DFT results

MgCu4Zn [F-43m] was studied in r2SCAN meta-GGA, where its energy above hull equals 50 meV/atom, its cohesive energy equals 3.19 eV/atom, its states at Fermi level equals 0.37 per eV per atom, its unenhanced Sommerfeld coefficient equals 5.22 mJ/(mol K²) and its density equals 7.12 g/cm³.
HfVCAs [P63mc] was studied in r2SCAN meta-GGA, where its energy above hull equals 59 meV/atom, its cohesive energy equals 6.20 eV/atom, its states at Fermi level equals 0.18 per eV per atom, its unenhanced Sommerfeld coefficient equals 1.68 mJ/(mol K²), its density equals 9.58 g/cm³ and its formation energy with spin-orbit coupling equals -0.826 eV/atom.
Hf2CuGa3 [R-3m] was studied in r2SCAN meta-GGA, where its energy above hull equals 40 meV/atom, its cohesive energy equals 4.64 eV/atom, its states at Fermi level equals 0.51 per eV per atom, its unenhanced Sommerfeld coefficient equals 7.26 mJ/(mol K²), its density equals 10.9 g/cm³ and its formation energy with spin-orbit coupling equals -0.449 eV/atom.
Within r2SCAN meta-GGA, Y2Rh3Ge [R-3m] is found to have an energy above hull of 0.0 meV/atom, a cohesive energy of 5.67 eV/atom, a states at Fermi level of 0.53 per eV per atom, an unenhanced Sommerfeld coefficient of 7.50 mJ/(mol K²) and a density of 8.77 g/cm³.
Within r2SCAN meta-GGA, Ba3Sr3Ag2Au [P-62m] is found to have an energy above hull of 60 meV/atom, a cohesive energy of 2.56 eV/atom, a states at Fermi level of 0.88 per eV per atom, an unenhanced Sommerfeld coefficient of 18.63 mJ/(mol K²), a density of 5.12 g/cm³ and a formation energy with spin-orbit coupling of -0.271 eV/atom.
SrIrAl2 [Cmcm] was studied in r2SCAN meta-GGA, where its energy above hull equals 0.0 meV/atom, its cohesive energy equals 4.75 eV/atom, its states at Fermi level equals 0.41 per eV per atom, its unenhanced Sommerfeld coefficient equals 3.84 mJ/(mol K²), its density equals 6.24 g/cm³ and its formation energy with spin-orbit coupling equals -0.712 eV/atom.
AgFeBr5 [C2/c] was studied in r2SCAN+U+rVV10, where its energy above hull equals 85 meV/atom, its states at Fermi level equals 0.17 per eV per atom, its unenhanced Sommerfeld coefficient equals 2.80 mJ/(mol K²) and its density equals 4.29 g/cm³.
Within r2SCAN meta-GGA, Ba5Au2Ge2 [Cmce] is found to have an energy above hull of 37 meV/atom, a cohesive energy of 3.44 eV/atom, a states at Fermi level of 0.75 per eV per atom, an unenhanced Sommerfeld coefficient of 16.02 mJ/(mol K²), a density of 6.33 g/cm³ and a formation energy with spin-orbit coupling of -0.683 eV/atom.
Within r2SCAN meta-GGA, Sc2NbCrC3 [Cmcm] is found to have an energy above hull of 59 meV/atom, a cohesive energy of 6.38 eV/atom, a states at Fermi level of 0.34 per eV per atom, an unenhanced Sommerfeld coefficient of 5.53 mJ/(mol K²) and a density of 5.08 g/cm³.
Fe14RhIr [P4/mmm] was studied in r2SCAN meta-GGA, where its energy above hull equals 5 meV/atom, its cohesive energy equals 4.95 eV/atom, its states at Fermi level equals 0.63 per eV per atom, its unenhanced Sommerfeld coefficient equals 24.0 mJ/(mol K²), its density equals 9.18 g/cm³ and its formation energy with spin-orbit coupling equals -0.084 eV/atom.
Within r2SCAN meta-GGA, CaAsP2 [P-1] is found to have an energy above hull of 9 meV/atom, a cohesive energy of 3.65 eV/atom, a states at Fermi level of 0.006 per eV per atom, an unenhanced Sommerfeld coefficient of 0.056 mJ/(mol K²) and a density of 3.45 g/cm³.
Zr4Ta3 [P6/mmm] was studied in r2SCAN meta-GGA, where its energy above hull equals 118 meV/atom, its cohesive energy equals 6.55 eV/atom, its states at Fermi level equals 1.29 per eV per atom, its unenhanced Sommerfeld coefficient equals 21.28 mJ/(mol K²), its density equals 10.26 g/cm³ and its formation energy with spin-orbit coupling equals 0.111 eV/atom.
CaMnTi2N4 [Cmcm] was studied in r2SCAN meta-GGA, where its energy above hull equals 107 meV/atom, its cohesive energy equals 5.58 eV/atom, its states at Fermi level equals 0.35 per eV per atom, its unenhanced Sommerfeld coefficient equals 6.56 mJ/(mol K²) and its density equals 4.67 g/cm³.
Cu6AuZn12 [R-3] was studied in r2SCAN meta-GGA, where its energy above hull equals 49 meV/atom, its cohesive energy equals 2.43 eV/atom, its states at Fermi level equals 0.23 per eV per atom, its unenhanced Sommerfeld coefficient equals 10.3 mJ/(mol K²), its density equals 9.06 g/cm³ and its formation energy with spin-orbit coupling equals -0.091 eV/atom.
Pd5Si [Cmcm] was studied in r2SCAN meta-GGA, where its energy above hull equals 72 meV/atom, its cohesive energy equals 4.54 eV/atom, its states at Fermi level equals 0.58 per eV per atom, its unenhanced Sommerfeld coefficient equals 8.16 mJ/(mol K²) and its density equals 10.62 g/cm³. In the lab, Pd5Si (monoclinic, P21) shows a density of 10.76 g/cm³ (calculated from X-ray cell).
Fe8Ga [I4/mmm] was studied in r2SCAN meta-GGA, where its energy above hull equals 18 meV/atom, its cohesive energy equals 4.50 eV/atom, its states at Fermi level equals 0.54 per eV per atom, its unenhanced Sommerfeld coefficient equals 11.52 mJ/(mol K²) and its density equals 7.96 g/cm³.
TiPd [P4/mmm] was studied in r2SCAN meta-GGA, where its energy above hull equals 9 meV/atom, its cohesive energy equals 4.94 eV/atom, its states at Fermi level equals 0.82 per eV per atom, its unenhanced Sommerfeld coefficient equals 3.84 mJ/(mol K²) and its density equals 8.30 g/cm³.
Cs4RbAu2H [C2/m] was studied in r2SCAN meta-GGA, where its energy above hull equals 49 meV/atom, its cohesive energy equals 1.79 eV/atom, its states at Fermi level equals 0.56 per eV per atom, its unenhanced Sommerfeld coefficient equals 10.56 mJ/(mol K²), its density equals 4.17 g/cm³ and its formation energy with spin-orbit coupling equals -0.183 eV/atom.
YZr2Cu [Immm] was studied in r2SCAN meta-GGA, where its energy above hull equals 80 meV/atom, its cohesive energy equals 4.89 eV/atom, its states at Fermi level equals 0.88 per eV per atom, its unenhanced Sommerfeld coefficient equals 8.24 mJ/(mol K²) and its density equals 6.25 g/cm³.
Zr4NiAu [P4/mcc] was studied in r2SCAN meta-GGA, where its energy above hull equals 58 meV/atom, its cohesive energy equals 5.48 eV/atom, its states at Fermi level equals 0.89 per eV per atom, its unenhanced Sommerfeld coefficient equals 12.54 mJ/(mol K²), its density equals 8.67 g/cm³ and its formation energy with spin-orbit coupling equals -0.364 eV/atom.
Ca3Cu4Zn4 [Immm] was studied in r2SCAN meta-GGA, where its energy above hull equals 49 meV/atom, its cohesive energy equals 2.70 eV/atom, its states at Fermi level equals 0.45 per eV per atom, its unenhanced Sommerfeld coefficient equals 11.7 mJ/(mol K²) and its density equals 5.03 g/cm³.
Within r2SCAN meta-GGA, Ta5Mo [P4/mmm] is found to have an energy above hull of 17 meV/atom, a cohesive energy of 7.64 eV/atom, a states at Fermi level of 1.05 per eV per atom, an unenhanced Sommerfeld coefficient of 14.88 mJ/(mol K²), a density of 15.76 g/cm³ and a formation energy with spin-orbit coupling of -0.073 eV/atom.
Hf4CoN2 [Cmcm] was studied in r2SCAN meta-GGA, where its energy above hull equals 0.0 meV/atom, its cohesive energy equals 6.95 eV/atom, its states at Fermi level equals 0.37 per eV per atom, its unenhanced Sommerfeld coefficient equals 6.16 mJ/(mol K²), its density equals 13.2 g/cm³ and its formation energy with spin-orbit coupling equals -1.271 eV/atom.
Cm2SiAt2 [P-3m1] was studied in r2SCAN+rVV10, where its energy above hull equals 0.0 meV/atom, its states at Fermi level equals 0.11 per eV per atom, its unenhanced Sommerfeld coefficient equals 0.32 ×10⁻⁴ k_B/K per atom, its density equals 8.92 g/cm³, its net moment equals 14 μB per formula unit and its formation energy with spin-orbit coupling equals -0.940 eV/atom.
Within r2SCAN meta-GGA, RhIrPt [I4mm] is found to have an energy above hull of 43 meV/atom, a cohesive energy of 6.07 eV/atom, a states at Fermi level of 1.33 per eV per atom, an unenhanced Sommerfeld coefficient of 9.42 mJ/(mol K²), a density of 18.82 g/cm³ and a formation energy with spin-orbit coupling of 0.003 eV/atom.
Within r2SCAN meta-GGA, LaRu2RhB2 [Cmmm] is found to have an energy above hull of 28 meV/atom, a cohesive energy of 6.29 eV/atom, a states at Fermi level of 0.47 per eV per atom, an unenhanced Sommerfeld coefficient of 6.66 mJ/(mol K²) and a density of 9.51 g/cm³.
Within r2SCAN meta-GGA, YCu4Al [Cmmm] is found to have an energy above hull of 0.0 meV/atom, a cohesive energy of 4.21 eV/atom, a states at Fermi level of 0.46 per eV per atom, an unenhanced Sommerfeld coefficient of 6.54 mJ/(mol K²) and a density of 6.80 g/cm³.
Ti3Ru2Au [P4/mmm] was studied in r2SCAN meta-GGA, where its energy above hull equals 77 meV/atom, its cohesive energy equals 5.65 eV/atom, its states at Fermi level equals 0.71 per eV per atom, its unenhanced Sommerfeld coefficient equals 9.96 mJ/(mol K²), its density equals 9.81 g/cm³ and its formation energy with spin-orbit coupling equals -0.654 eV/atom.
Within r2SCAN meta-GGA, PuNi3-type YNi3 is found to have an energy above hull of 0.0 meV/atom, a cohesive energy of 4.87 eV/atom, a states at Fermi level of 0.72 per eV per atom, an unenhanced Sommerfeld coefficient of 6.80 mJ/(mol K²) and a density of 7.79 g/cm³.
Within r2SCAN meta-GGA, Sc6Si2BiSe3 [C2/m] is found to have an energy above hull of 57 meV/atom, a cohesive energy of 4.93 eV/atom, a states at Fermi level of 0.24 per eV per atom, an unenhanced Sommerfeld coefficient of 6.7 mJ/(mol K²), a density of 4.91 g/cm³ and a formation energy with spin-orbit coupling of -1.313 eV/atom.
BaMg2Ag2Sn2 [R-3m] was studied in r2SCAN meta-GGA, where its energy above hull equals 11 meV/atom, its cohesive energy equals 2.95 eV/atom, its states at Fermi level equals 0.28 per eV per atom, its unenhanced Sommerfeld coefficient equals 4.69 mJ/(mol K²), its density equals 5.91 g/cm³ and its formation energy with spin-orbit coupling equals -0.418 eV/atom.
Within r2SCAN meta-GGA, Ta3Ru [Cmcm] is found to have an energy above hull of 38 meV/atom, a cohesive energy of 7.82 eV/atom, a states at Fermi level of 0.46 per eV per atom, an unenhanced Sommerfeld coefficient of 4.28 mJ/(mol K²), a density of 16 g/cm³ and a formation energy with spin-orbit coupling of -0.282 eV/atom.